- NbRbOI<sub>4</sub> (C2, no. 5): r2SCAN+rVV10 shifted to the HSE06 gap refractive index at long wavelengths 2.39, electronic permittivity 5.71, refractive index at 589 nm 2.79, birefringence at long wavelengths 0.488, birefringence at 589 nm 0.969, onset of direct absorption at 1 per μm 1.82 eV
- Ga<sub>2</sub>SbSe<sub>4</sub> (P4/nnc, no. 126): r2SCAN+rVV10 calculated least direct gap slope with log volume -0.37 eV, hydrostatic bulk modulus 25.9 GPa
- WDyB<sub>4</sub> (Pbam, no. 55): DFT (r2SCAN) hole mass (along c) 0.15 m_e, hole mass (along a) 0.86 m_e, hole mass (along b) 2.5 m_e
- BiHSe<sub>2</sub>O<sub>6</sub> (Cmc2<sub>1</sub>, no. 36): r2SCAN+rVV10 electron mass (along a) 1.2 m_e, electron mass (along b) 1.6 m_e, electron mass (along c) 3.2 m_e
- ordered K<sub>0.5</sub>Na<sub>0.5</sub>LiTe (P4mm, no. 99): DFT (PBEsol) lowest optical phonon at the zone centre (negative if imaginary) 67.85 cm⁻¹, mean electronic relative permittivity 4.987, long-wavelength refractive index (mean over directions) 2.233, birefringence (extraordinary less ordinary index) -0.061
- C<sub>9</sub>H<sub>11</sub>Cl<sub>3</sub>N<sub>2</sub>O<sub>3</sub> (P-1, no. 2): r2SCAN+rVV10 energy above hull 299 meV/atom, cohesive energy 4.51 eV/atom, density 1.65 g/cm³
- MoTaO<sub>4</sub> (I4<sub>1</sub>md, no. 109): r2SCAN+U net magnetic moment 0.17 μB per atom
- trigonal ZrSe<sub>2</sub>(0001)/hexagonal Si<sub>3</sub>N<sub>4</sub>(0001): r2SCAN+rVV10 work of separation 0.400 J/m², shortest distance across 2.71 Å, interface dipole -0.779 eV